DyRu2Si2 in I4/mmm, partner: Cu(001), face: (1 1 2); r²SCAN+rVV10; work of adhesion to Cu(001) (r2SCAN+rVV10) 3.46 J m⁻²; r2SCAN+rVV10 wetting ratio with Cu(001) 0.84; Cu(001) interface energy σ_int from r2SCAN+rVV10 1.02 J m⁻²
sodium thallium fluoride NaTlF4 in P3121, trigonal; DFT (r2SCAN); largest squared electromechanical coupling factor for thickness-shear vibration 0.1 %; maximum e31,f of a clamped film 0.05 C m⁻²; energy harvesting figure of merit in the optimum orientation 0.03 GPa
copper gallium aluminum selenide Cu3GaAl2Se6 in C2, monoclinic; DFT (r2SCAN); bulk modulus K 71 GPa
platinum silver gold boride Pt6AgAuB2 in P6/mmm, hexagonal; DFT (r2SCAN); Pt 5d contribution to N(EF) in states per eV per Pt atom 0.37; Ag 4d contribution to N(EF) in states per eV per Ag atom 0.050; Au 5d contribution to N(EF) in states per eV per Au atom 0.12; B 2p contribution to N(EF) in states per eV per B atom 0.15